non-crystalline Al₂₉Zr₄Si₃.₆Li₃.₂O₆₀.₂ / r2SCAN+rVV10 (remark: a learned potential made the glass) / average Z*(Al): 2.78 e / average Z*(Li): 1.08 e / average Z*(O): -1.89 e / average Z*(Si): 3.26 e / average Z*(Zr): 4.50 e
non-crystalline Y₂₄.₄Sc₈.₁Zr₃.₅Hf₂.₇O₆₁.₂ / r2SCAN+rVV10 (remark: a learned potential made the glass) / average Z*(Hf): 4.68 e / average Z*(O): -2.46 e / average Z*(Sc): 3.60 e / average Z*(Y): 3.75 e / average Z*(Zr): 4.76 e
amorphous C35Si35B30 at 2.308 g/cm³ / r2SCAN+rVV10 (remark: a learned potential made the glass) / average Z*(B): 0.76 e / average Z*(C): -2.54 e / average Z*(Si): 1.90 e
non-crystalline Si₂₈.₅La₅.₈O₆₅.₇ / r2SCAN+rVV10 (remark: a learned potential made the glass) / average Z*(La): 3.79 e / average Z*(O): -1.75 e / average Z*(Si): 3.25 e
non-crystalline GeSiSbSe (atomic ratio Ge:Si:Sb:Se = 13:20:25:42) / r2SCAN+rVV10 (remark: a learned potential made the glass) / average Z*(Ge): 1.02 e / average Z*(Sb): 0.41 e / average Z*(Se): -1.55 e / average Z*(Si): 1.95 e
non-crystalline SiC₀.₆₆₇ (2.417 g/cm3) / r2SCAN+rVV10 (remark: a learned potential made the glass) / average Z*(C): -2.93 e / average Z*(Si): 1.95 e
amorphous Ti80Bi20 oxide / r2SCAN+rVV10 (remark: a learned potential made the glass) / average Z*(Bi): 4.74 e / average Z*(O): -2.71 e / average Z*(Ti): 5.25 e
non-crystalline Si₂₉.₄B₄.₈O₆₅.₉ / r2SCAN+rVV10 (remark: a learned potential made the glass) / average Z*(B): 2.19 e / average Z*(O): -1.58 e / average Z*(Si): 3.19 e
non-crystalline Al₁₈.₆Si₁₈.₆O₅₇.₇N₅ / r2SCAN+rVV10 (remark: a learned potential made the glass) / average Z*(Al): 2.75 e / average Z*(N): -2.02 e / average Z*(O): -1.74 e / average Z*(Si): 3.19 e
non-crystalline Si₂₇.₃La₁₄.₇O₂₀.₃N₃₇.₇ / r2SCAN+rVV10 (remark: a learned potential made the glass) / average Z*(La): 4.06 e / average Z*(N): -2.64 e / average Z*(O): -2.27 e / average Z*(Si): 3.13 e
a-Si₀.₉₂Zr₀.₀₈O₁.₅₃N₀.₃₁₃ / r2SCAN+rVV10 (remark: a learned potential made the glass) / average Z*(N): -2.09 e / average Z*(O): -1.77 e / average Z*(Si): 3.30 e / average Z*(Zr): 4.26 e